Within r2SCAN+rVV10, Au1 Ba2 N1 Ru1 [No. 123] (remark: metallic, and in good metals electrons carry most of the heat) is found to have a K/G of 2.21, a longitudinal sound velocity of 3.76 km/s, a vt of 2.00 km/s, a Debye velocity of 2.23 km/s, a θ_Debye of 229 K and a minimum lattice contribution to the thermal conductivity of 0.51 W/(m·K).
chalcopyrite CdSiAs2 [I-42d] (on the r2SCAN structure) was studied in G0W0@r2SCAN, where its theoretical energy gap equals 1.5 eV. Experiment gives it a band gap of 1.6 eV (chalcopyrite, 298 K).
The Li_Mg defect in α-magnesium sulphate was studied in r2SCAN with HSE06 band edges (remark: further charges may be stable), where its zero-phonon line for electron capture in charge state 0 equals 5.90 eV, its Franck-Condon shift dFC for capture of an electron by a center of charge 0 equals 1.61 eV, its average phonon energy ⟨ħω⟩ for electron trapping at a defect of charge 0 equals 103 meV, its lower-bound Huang-Rhys factor for capture of an electron by the defect with charge 0 equals 15.7, its configuration-coordinate crossing-point barrier for electron capture by the 0 charge state equals 2.85 eV and its luminescence band maximum for radiative capture of an electron by the defect with charge 0 equals 4.29 eV.
Within r2SCAN+rVV10, Ca1 In2 Te4 Y1 [No. 10] is found to have a plasma frequency of 1.74 eV, an rms band velocity at the Fermi level of 2.73 ×10⁵ m/s, a ρλ of 52.9 ×10⁻¹⁶ Ω m², a minimum unscreened plasma frequency of 1.34 eV, a largest principal plasma frequency of 2.05 eV and an electrical resistivity times electron mean free path (ρ·λ) for transport along the best axis of 41.3 ×10⁻¹⁶ Ω m².
Within r2SCAN+rVV10, rhombohedral graphite (C) [R-3m] (-1% uniaxial strain along [11-20]) is found to have a lowest optical-branch frequency at the BZ center (negative for an imaginary mode) of 881.3 cm⁻¹.
Within DFT-r2SCAN, La1 P2 Rh5 [No. 71] is found to have an electronic DOS at the Fermi energy of 0.56 per eV per atom.
Holes in Ba2CaIn2O6 [I4/mmm] was studied in r2SCAN with spin–orbit coupling, where its maximum PF/τ at 300 K equals 6.7 ×10¹⁰ W/(m K² s), its maximum PF/τ at 600 K equals 21 ×10¹⁰ W/(m K² s) and its maximum PF/τ at 900 K equals 40 ×10¹⁰ W/(m K² s).
Ag3VO4 [Imm2] was studied in DFT-HSE06, where its theoretical direct gap Eg,dir equals 2.004 eV.
The (010) surface plane of Cd1 Cs1 Se3 Sm1 [No. 63] was studied in r2SCAN+rVV10 (remark: 4f levels left out), where its surface electron affinity (semilocal DFT) equals 0.85 eV and its depth of the valence band maximum below the vacuum level in semilocal DFT equals 3.41 eV.
Ge4 Ir3 La2 Ru1 [No. 115] was studied in DFT-r2SCAN, where its interband part of Im ε(ω) at a photon energy of 3 eV equals 12 and its interband part of Im ε(ω) at a photon energy of 5 eV equals 9.4.
As1 Ba1 Mo1 O6 [No. 149] was studied in DFT-r2SCAN, where its cell volume per atom equals 15 Å³ per atom.
Within DFT-r2SCAN, Au3 Ba1 Sn1 [No. 107] is found to have an unscreened Drude plasma energy of 3.71 eV, a lowest unscreened intraband plasma energy over electric-field directions of 3.41 eV, a lowest volume plasmon energy Ep of 9.64 eV, a plasmonic FOM (−Re ε/Im ε) at 633 nm of 0.55, a total solar absorptance of an opaque surface of 39 % and a T_lum (film thickness 10 nm) of 29 %.
Within DFT-r2SCAN, Y3Mg2TiS8 [R-3m] is found to have an occupation n_4d per Y atom of 1.7, an occupation n_3d per Ti atom of 2.5, a band center ε_3d − E_VBM of occupied Ti states of -2.38 eV, an occupation n_3p per S atom of 5.0 and a band center ε_3p − E_VBM of occupied S states of -3.13 eV.
Bi4 Ir2 O11 [No. 2] was studied in DFT-HSE06, where its theoretical energy gap equals 0.9 eV.
Within r2SCAN+U+rVV10, Co1 O6 Sn1 W1 [No. 163] is found to have a theoretical lowest direct bandgap of 2.43 eV.
Within DFT-HSE06, S2 Se3 Sn3 Te1 [No. 156] is found to have a theoretical energy gap of 0.0 eV.